DFT results

We ran DFT-r2SCAN on potassium cyanide [Cc] and found that its shear modulus is 4 GPa and its E is 11 GPa.
We ran DFT-r2SCAN on AlGa$_2$Pt$_4$Mg [R-3m] and found that its shear modulus is 45.4 GPa, its E is 124 GPa, its Poisson's ratio ν is 0.36, its ρ$_{calc}$ is 13.4 g/cm³, its modulus of hydrostatic compression is 135 GPa and its elastic anisotropy (universal index) is 0.64.
We ran DFT-r2SCAN on Zr$_{36}$Ge$_{17}$BiN$_{18}$ [P-6m2] and found that its shear modulus is 78 GPa and its E is 202 GPa.
We ran DFT-r2SCAN on Ir$_5$Zr$_4$Mg [P4/mmm] and found that its shear modulus is 36.1 GPa, its E is 102 GPa, its Poisson's ratio ν is 0.41, its ρ$_{calc}$ is 12.9 g/cm³, its modulus of hydrostatic compression is 186 GPa and its elastic anisotropy (universal index) is 19.
When FeVO3 [P-1] is calculated with r²SCAN+U, the shear modulus is 58 GPa and the E is 154 GPa.
We ran DFT-r2SCAN on Zn$_6$Au$_4$Y [P-6m2] and found that its shear modulus is 14.6 GPa, its E is 42.0 GPa, its Poisson's ratio ν is 0.44, its ρ$_{calc}$ is 11 g/cm³, its modulus of hydrostatic compression is 107 GPa and its elastic anisotropy (universal index) is 0.42.
We ran DFT-r2SCAN on PtIrMoW [Pmmm] and found that its shear modulus is 189 GPa, its E is 477 GPa, its Poisson's ratio ν is 0.26, its ρ$_{calc}$ is 18.5 g/cm³, its modulus of hydrostatic compression is 329 GPa and its elastic anisotropy (universal index) is 0.84.
We ran r²SCAN+rVV10 on C$_5$H$_{15}$Cl$_2$NPW [P-1] and found that its shear modulus is 5.3 GPa, its E is 13.9 GPa, its Poisson's ratio ν is 0.30, its ρ$_{calc}$ is 2.35 g/cm³, its modulus of hydrostatic compression is 11.6 GPa and its elastic anisotropy (universal index) is 2.5.
When Ru$_2$ScGe [P4/mmm] is calculated with DFT-r2SCAN, the shear modulus is 87.5 GPa, the E is 229 GPa, the Poisson's ratio ν is 0.31, the ρ$_{calc}$ is 9.10 g/cm³, the modulus of hydrostatic compression is 199 GPa and the elastic anisotropy (universal index) is 0.22.
When Zn$_{12}$Ba [I4/mmm] is calculated with DFT-r2SCAN, the shear modulus is 37.7 GPa, the E is 95.3 GPa, the Poisson's ratio ν is 0.26, the ρ$_{calc}$ is 7.09 g/cm³, the modulus of hydrostatic compression is 67.0 GPa and the elastic anisotropy (universal index) is 0.45.
When tetragonal yttrium manganese nickel phosphide Y₂MnNi₄P₃ [No. 115] is calculated with DFT-r2SCAN, the shear modulus is 68.6 GPa, the E is 178 GPa, the Poisson's ratio ν is 0.30, the ρ$_{calc}$ is 6.48 g/cm³, the modulus of hydrostatic compression is 147 GPa and the elastic anisotropy (universal index) is 0.29.
We ran DFT-r2SCAN on Zn$_2$Ag$_2$Ba [I4/mmm] and found that its shear modulus is 14.9 GPa, its E is 40.7 GPa, its Poisson's ratio ν is 0.37, its ρ$_{calc}$ is 6.94 g/cm³, its modulus of hydrostatic compression is 50.8 GPa and its elastic anisotropy (universal index) is 2.2.